Computed values

Crystal & Symmetry & System & Method & Remark & Result & observed \\
\hline
LiTaO$_{2}$ & P6$_{3}$/mmc, hexagonal & - & DFT-r2SCAN & - & C11 491 GPa; C12 124 GPa; C13 44.5 GPa; C33 267 GPa; C44 66.8 GPa & - \\
Sc$_{3}$Ni$_{2}$Si$_{3}$ & Cmcm, orthorhombic & - & DFT-r2SCAN & - & Sc 3d electron count per atom (filled states) 1.9; Sc 3d-band center vs. E$_{F}$ (occupied states) -2.24 eV; Ni 3d electron count per atom (filled states) 8.9; Ni 3d-band center vs. E$_{F}$ (occupied states) -2.42 eV; Si 3p electron count per atom (filled states) 3.3; Si 3p-band center vs. E$_{F}$ (occupied states) -3.25 eV & - \\
ScSnSbTe$_{4}$ & R3m, rhombohedral & - & DFT-HSE06 & doubtful: it includes the strain energy of another functional's geometry & formation energy per atom -0.62 eV/atom & - \\
V$_{3}$RhAu & I4mm, tetragonal & - & r2SCAN + SOC & - & MAE density 0.10 MJ/m³; magneto-crystalline anisotropy energy E$_{MCA}$ 0.044 meV per magnetic atom & - \\
Bi$_4$IrCo$_3$Ti$_4$ & P-43m & - & LDA+U & - & average electron effective mass 1.13 mₑ & - \\
Ca$_{6}$Ge$_{2}$O & Fm$\bar{3}$m, cubic & at the lattice parameters of Ca$_{6}$Sn$_{2}$O & SG4 & - & lowest ω$_{opt}$(Γ) (< 0 if imaginary) -69.71 1/cm & - \\
Ni$_{5}$GaAl$_{2}$ & I4/mmm, tetragonal & - & DFT-r2SCAN & - & width of the hyperbolic frequency range 0.00 eV; interband ε$_{2}$ averaged over 800–2500 nm 27 & - \\
RbKBa$_{2}$P$_{2}$ & P$\bar{4}$m2, tetragonal & - & AFQMC & - & atomization energy per atom 2.842 eV/atom & - \\
MoPt$_{2}$ & Immm, orthorhombic & under uniaxial strain of -2% in the [010] direction & HSEsol+SOC & - & computed energy band gap 0.00 eV & - \\
Sr4Ta2O9 & P63/m & - & DFT-r2SCAN & - & mean Bader atomic volume of strontium 17.6 Å^3; mean Bader atomic volume of tantalum 9.4 Å^3; mean Bader atomic volume of oxygen 16.3 Å^3 & - \\
Tm3NiRhIn4 & P-6 & (12-30) surface, no spin & r2SCAN+rVV10 & - & surface formation energy 1.58 J/m² & - \\
Ti$_{2}$Nb$_{3}$Ni$_{5}$ & P4/mmm, tetragonal & - & DFT-PBEsol & - & formation energy per atom -0.24 eV/atom & - \\
HfZrO$_{4}$ & Cmmm, orthorhombic & Zr-site Si (Si$_\text{Zr}$) & DD-RSH-CAM & - & ε(+4/+1) − E$_{v}$ 1.59 eV; E$_{c}$ − ε(+4/+1) 4.86 eV; ε(+1/0) − E$_{v}$ 1.88 eV; E$_{c}$ − ε(+1/0) 4.57 eV & - \\
beta-MoGe$_{2}$ & I4/mmm, tetragonal & - & WC & - & computed energy band gap 0.00 eV & MoGe2 (phase not stated): band gap = 0 eV (metallic, no gap) \\
MnPO$_{3}$F·2H$_{2}$O & P$\bar{1}$, triclinic & - & r2SCAN+U+rVV10 and HSE06 & - & clamped-ion dielectric permittivity ε(∞) 2.46; lattice contribution to the static dielectric constant 3.51; refractive index (RI) 1.57; refractive index anisotropy (Δn) 0.062; electronic zero-frequency reflectivity R(0) 0.049; α$_{el}$ 8.65 Å³ per formula unit & - \\
KNiPO4 & Pna21 & - & r2SCAN+U and HSE06 & - & clamped-ion dielectric permittivity ε(∞) 2.58; lattice contribution to the static dielectric constant 3.15; refractive index (RI) 1.61; refractive index anisotropy (Δn) 0.053; electronic zero-frequency reflectivity R(0) 0.054; α$_{el}$ 8.08 Å³ per formula unit & - \\
SrAu$_{3}$Sc$_{4}$O$_{12}$ & Im$\bar{3}$, cubic & - & DFT-r2SCAN & - & atomic volume 12.1 Å³/atom & - \\
Ta$_{9}$W & Cmme, orthorhombic & - & DFT-r2SCAN & - & total magnetic moment per atom 0.00 μ_B/atom & - \\
LiNbO3-type ZnSnO$_{3}$ & R3c, rhombohedral & - & SevenNet-0 (machine-learned potential) & - & Voigt–Reuss–Hill shear modulus 65.00 GPa; Young's modulus E in the Hill approximation 172.9 GPa; stiffness matrix element C11 281.4 GPa; stiffness matrix element C12 144.5 GPa; stiffness matrix element C13 116.4 GPa; stiffness matrix element C33 223.7 GPa & - \\
Ni$_{4}$SiAs$_{3}$ & P$\bar{6}$m2, hexagonal & - & PET-OMat-S (machine-learned potential) & - & atomic volume 14.0 Å³/atom & - \\
SrCa$_{2}$P$_{2}$ & P$\bar{3}$m1, trigonal & Sr-on-Ca antisite defect (Sr$_\text{Ca}$), Δμ at the growth limit of lowest defect ΔH$_{f}$ & r2SCAN+rVV10 with HSE06 band edges & - & formation energy with the Fermi level at midgap 0.14 eV & - \\
Zr$_{3}$PtC & Cmcm, orthorhombic & - & DFT-r2SCAN & - & L* (CIELAB colour) 78; colour parameter a* -2; CIE 1976 b* coordinate 12; chroma in the CIE L*a*b* colour space 12 & - \\
CsAgScCl$_{6}$ & C2, monoclinic & - & DFT-HSE06 & - & computed energy band gap 1.50 eV & - \\
GdNbO4 & C2/c & (010) surface, 11.0 Å film & DFT-PBEsol & - & total magnetic moment per atom 1.17 μ_B/atom & - \\